DFT results

HSE06+BSE predicts that K3SeO4F [P-43m] has a lowest direct exciton binding energy of 2.886 eV, a first bright exciton energy E_X of 4.898 eV and a refractive index at 589 nm including excitonic effects of 1.599.